1. W4AlGe [I422, no. 97]: r2SCAN conventional cell volume 182.5 Å³, number of formula units Z 2
2. HfSiCSn [P3m1, no. 156]: MACE-MPA-0 (machine-learned potential) conventional cell volume (8 atoms) 145.0 Å³, volume per atom 18.13 Å³
3. GaAlP2 [P3m1, no. 156]: LDA conventional cell volume (4 atoms) 80.32 Å³, volume per atom 20.08 Å³
4. Li5BiI2 [R3m, no. 160]: r2SCAN+rVV10 conventional cell volume (hexagonal axes, Z = 3) 658.6 Å³
5. NiAuPd3Ga [P-6m2, no. 187]: PET-OMat-S (machine-learned potential) conventional cell volume 90.91 Å³, number of atoms in the cell 6
6. WMnNiAl [F-43m, no. 216]: r2SCAN+SOC conventional cell volume (16 atoms) 201.4 Å³
7. BaSrTi2O6 [Fm-3m, no. 225]: PBE conventional cell volume (40 atoms) 506.2 Å³
8. MnC2O4 [P21/c, no. 14]: r2SCAN+U+rVV10 conventional cell volume 149.0 Å³, number of formula units Z 2